Calculations on GaO (Immm) with MS-PBEl yield a volume of the conventional unit cell of 110.2 Å³ and a number of atoms in the cell of 8.
With r2SCAN, we obtain for K2PbGeI6 (Pc) a unit cell volume (20 atoms) of 853.8 Å³.
With r2SCAN+rVV10, we obtain for KNaGa2Se4 (I422) a unit cell volume of 387.2 Å³, a number of formula units Z of 2 and a volume per atom of 24.20 Å³.
Calculations on Sc5SnBi4 (I4/m) with PBEsol yield a volume of the unit cell of 517.9 Å³ and a number of formula units Z of 2.
Calculations on K2Sb2STe2Se (P1) with PET-MAD-S 1.6 (machine-learned potential) yield a unit-cell volume (8 atoms) of 292.1 Å³.
With MACE-MPA-0 (machine-learned potential), we obtain for ScGaGeO (R-3m) (remark: doubtful: it relaxed to a cell whose proportions differ from the given one's by over 8%) a unit-cell volume (hexagonal axes, Z = 6) of 401.5 Å³.
With r2SCAN+rVV10, we obtain for Ag2MnHfS4 (Pm) a cell volume (Z = 1) of 162.4 Å³.
Calculations on Nb4ZnGa9 (Cmmm) with PBEsol yield a unit cell volume (28 atoms) of 467.0 Å³.
Calculations on CoAu7Bi6Sb10 (R-3) with r2SCAN yield a unit cell volume (hexagonal axes, 72 atoms) of 1851 Å³.
Calculations on ErCu2In (Fm-3m) with r2SCAN yield a unit cell volume (16 atoms) of 278.9 Å³ and a volume per atom of 17.43 Å³.
With r2SCAN, we obtain for ScTa3N6 (C2) a unit cell volume (20 atoms) of 249.6 Å³.
With r2SCAN, we obtain for ZrTa2C2 (R-3m) a unit cell volume (hexagonal axes) of 405.3 Å³ and a number of formula units Z of 6.
Calculations on La5Ag2C2 (Pbam) with r2SCAN yield a unit cell volume (Z = 2) of 491.0 Å³.
Calculations on Ba3HfTi2N6 (Cmce) with r2SCAN yield a cell volume of 1781 Å³, a number of formula units Z of 8 and a volume per atom of 18.55 Å³.
Calculations on CaMgAsCl (R-3m) with LDA (remark: doubtful: it relaxed to a cell whose proportions differ from the given one's by over 8%) yield a unit cell volume (hexagonal axes, 24 atoms) of 542.6 Å³ and a volume per atom of 22.61 Å³.
Calculations on La2GaAl (R3m) with HSE06+D3(BJ) yield a volume of the conventional unit cell (hexagonal axes) of 291.8 Å³, a number of formula units Z of 3 and a volume per atom of 24.32 Å³.
Calculations on C2H6IAs (Pbca) with r2SCAN+D3(BJ)-ATM yield a conventional cell volume of 1126 Å³ and a number of formula units Z of 8.
Calculations on B7NSb6 (R3) with PBEsol yield a unit cell volume (hexagonal axes) of 654.2 Å³ and a number of atoms in the cell of 42.
Calculations on Ti4Ni3Cu (P2) with r2SCAN yield a volume of the unit cell of 217.9 Å³ and a number of atoms in the cell of 16.
Calculations on TlBaBiWO6 (R3) with r2SCAN yield a unit cell volume (hexagonal axes, 30 atoms) of 469.5 Å³.
With r2SCAN+rVV10, we obtain for HfP2S6 (R3) a unit cell volume (hexagonal axes, 27 atoms) of 627.8 Å³.
With PBEsol, we obtain for Li2FeSiO4 (Amm2) a cell volume (Z = 2) of 163.7 Å³.
Calculations on layered LiVO2 (R-3m) with r2SCAN+U yield a volume of the unit cell (hexagonal axes) of 107.3 Å³ and a number of formula units Z of 3.
Calculations on LiCd2GaSe4 (I-42m) with HSE06 yield a cell volume of 420.2 Å³ and a number of formula units Z of 2.